First-principles data

Within optB86b-vdW, Sr2H2Te [I4/mmm] is found to have a conventional cell volume of 221.2 Å³, a number of formula units Z of 2 and a volume per atom of 22.12 Å³.
SrCaBr4 [R-3m] was studied in DFT (PBE), where its cell volume (hexagonal axes, 18 atoms) equals 586.0 Å³.
BaFe2O4 [Cmc21] was studied in DFT (r2SCAN), where its unit cell volume (56 atoms) equals 861.8 Å³ and its volume per atom equals 15.39 Å³.
LiAl(OH)4 [Pm] was studied in r²SCAN+rVV10, where its unit-cell volume (10 atoms) equals 70.10 Å³ and its volume per atom equals 7.010 Å³.
Within DFT (PBE), indium(III) oxide (In2O3) [C2/m] is found to have a unit cell volume of 275.5 Å³ and a number of formula units Z of 4.
La9Rh4Ir2 [P-3c1] was studied in DFT (r2SCAN), where its conventional cell volume equals 889.8 Å³ and its number of atoms in the cell equals 30.
Within PET-MAD-S 1.6 (machine-learned potential), TaNb3V2C3 [P3m1] is found to have a unit cell volume of 117.3 Å³ and a number of formula units Z of 1.
Si6Ge3CSn2 [Cm] was studied in rev-vdW-DF2, where its cell volume V equals 520.0 Å³, its number of formula units Z equals 2 and its volume per atom equals 21.67 Å³.
Within SCAN, Cu3N [Pm-3m] is found to have a conventional cell volume of 54.12 Å³ and a number of formula units Z of 1.
Pd2IrSbTe2 [Pnma] was studied in DFT (PBEsol), where its unit-cell volume (Z = 4) equals 493.0 Å³.
Ag2Cu3F10 [C2/m] was studied in DFT (r2SCAN), where its cell volume equals 713.4 Å³, its number of formula units Z equals 4 and its volume per atom equals 11.89 Å³.
Within HISS, Pt6AuBi [Fm-3m] is found to have a volume of the unit cell of 521.9 Å³ and a number of formula units Z of 4.
Within DFT (r2SCAN), LaYAl2 [P4/mmm] is found to have a cell volume of 102.0 Å³, a number of formula units Z of 1 and a volume per atom of 25.50 Å³.
InSn [P4/mmm] was studied in rMS-RPBEl, where its conventional cell volume (2 atoms) equals 53.52 Å³ and its volume per atom equals 26.76 Å³.
Within r²SCAN+rVV10, Li2PaBr6 [P-31c] is found to have a unit cell volume of 516.4 Å³ and a number of atoms in the cell of 18.
NaGa3N3H [Cmc2_1] was studied in hybrid DFT (HSE06), where its unit-cell volume (Z = 4) equals 380.5 Å³.
Within DFT (PBE), Sc3V2Si4 [P2_1/c] is found to have a unit cell volume of 291.4 Å³, a number of atoms in the cell of 18 and a volume per atom of 16.19 Å³.
Within SevenNet-0 (machine-learned potential), dolomite-type CdMgC2O6 is found to have a conventional cell volume (hexagonal axes) of 321.3 Å³ and a number of formula units Z of 3.
C5H8N4O2 [Pca2_1] was studied in r²SCAN+rVV10, where its volume of the conventional unit cell equals 675.6 Å³ and its number of formula units Z equals 4.
Within DFT (PBEsol), Sc6N [P-31m] is found to have a volume of the unit cell of 144.0 Å³, a number of formula units Z of 1 and a volume per atom of 20.58 Å³.
Within DFT (r2SCAN), Pb6HfO8 [Fm-3m] is found to have a cell volume (Z = 4) of 1082 Å³.
MgPtPdSn [F-43m] was studied in DFT (LDA), where its conventional cell volume (16 atoms) equals 257.0 Å³ and its volume per atom equals 16.06 Å³.
Within DFT (PBE), Na2BaTiSe4 [Fddd] is found to have a conventional cell volume (64 atoms) of 1888 Å³.
Within r²SCAN+rVV10, Tl4HfSnF12 [P-3m1] is found to have a volume of the unit cell of 295.5 Å³ and a number of atoms in the cell of 18.